{"formula": "Cs2C3HO3N3·2H2O", "sg": "Imm2", "xc": "r²SCAN", "5p-projected electron count per Cs site in the occupied bands": 6.0, "centroid of the occupied Cs 5p PDOS (E_VBM = 0) [eV]": -6.09, "2p-projected electron count per C site in the occupied bands": 1.8, "centroid of the occupied C 2p PDOS (E_VBM = 0) [eV]": -5.97, "2p-projected electron count per O site in the occupied bands": 4.9, "centroid of the occupied O 2p PDOS (E_VBM = 0) [eV]": -2.79}